DFT results

crystal; symmetry; theory; result
Ba2Sr2Mg4Si3Ge; I4mm; PET-OMAD-S (machine-learned potential); lowest zone-center optical phonon frequency (negative if imaginary) 75.02 cm⁻¹
Zr4Cd; I4/mmm; PBEsol; "lowest zone-center optical phonon frequency (negative if imaginary) 70.04 cm⁻¹; phonon-limited basal-plane resistivity at 300 K 49.50 μΩ·cm; e-ph resistivity at 300 K (I ∥ c) 76.20 μΩ·cm; λ_ep 0.687; electronic mean free path ℓ at 300 K 2.845 nm"